r2SCAN gives Co5PtS8 (space group F-43m) a total spin moment per formula unit of 1.04 μB.
r2SCAN predicts that BaMg2Sb2 (space group P-3m1, no. 164) has a total magnetic moment of 0.00 μB/formula unit.
r²SCAN+rVV10 predicts that Li8Ba3Ca3Si4N12 (space group P2, no. 3) has a total magnetic moment per formula unit of 0.00 μ_B.
PBEsol gives LiCu9Zn7Al2 (space group R3m, no. 160) a total spin moment of 0.00 μB per formula unit.
r²SCAN+rVV10 gives Th6PtC4 (space group Cmcm, no. 63) a total spin moment per formula unit of 0.00 μB.
r2SCAN predicts that Ca2Pd12Ge7 (space group P-6, no. 174) has a magnetic moment of 0.00 μB per formula unit.
r2SCAN predicts that Mn6AlGe (space group Pm-3, no. 200) has a total magnetic moment of 0.00 μB/formula unit.
PBEsol gives LuCo3 (space group R-3m, no. 166) a net moment per formula unit of 3.55 μB.